{"formula": "Cu2ZnGeTe4", "sg": "I-4", "xc": "HSE06", "computed smallest direct gap [eV]": 0.740}
{"formula": "Rb5CuSb2", "sg": "R-3m", "case": "on the lattice of K5CuSb2", "xc": "r2SCAN", "computed smallest direct gap [eV]": 1.765}
{"formula": "FrK4Br5", "sg": "Immm", "case": "+1.2% uniaxial strain along [010]", "xc": "HLE16", "computed smallest direct gap [eV]": 6.287}
{"formula": "YSeO3F", "sg": "P21/m", "case": "+1.5% uniaxial strain along [100]", "xc": "HSE06", "computed smallest direct gap [eV]": 5.608}
{"formula": "InAl5N4As2", "sg": "R3", "case": "+0.8% biaxial strain in the (0001) plane", "xc": "vdW-DF3-opt2", "computed smallest direct gap [eV]": 1.356}
{"formula": "CaYPTe", "sg": "R3m", "case": "on the lattice of CaLaPTe", "xc": "HSE12", "computed smallest direct gap [eV]": 2.685}
{"formula": "C16H4Br4N4", "sg": "P-1", "case": "+1.2% biaxial strain in the (100) plane", "xc": "HSE06+D3", "computed smallest direct gap [eV]": 2.361, "hole mass (harmonic mean over directions) [m_e]": 1.300, "energy relative to the unstrained cell [meV/atom]": 0.168, "mean in-plane stress, positive in tension [GPa]": 0.255}
{"formula": "MgCd3Zn2O6", "sg": "Cm", "xc": "HSE06", "computed smallest direct gap [eV]": 1.810}
{"formula": "Na2ScSbS4", "sg": "P2/m", "case": "on the lattice of Na2ScSbSe4", "xc": "HSE06", "computed smallest direct gap [eV]": 2.160}
{"formula": "Rb2Li2ZnCdSe4", "sg": "C222", "case": "on the lattice of Rb2Li2MgZnSe4", "xc": "GW (G0W0 from r2SCAN)", "computed smallest direct gap [eV]": 3.256}
{"formula": "LuS2", "sg": "C2/m", "xc": "revM11", "computed smallest direct gap [eV]": 8.321}
{"formula": "C5H4N2O3Se2", "sg": "P-1", "case": "at 2 GPa", "xc": "DD-RSH-CAM", "computed smallest direct gap [eV]": 4.256}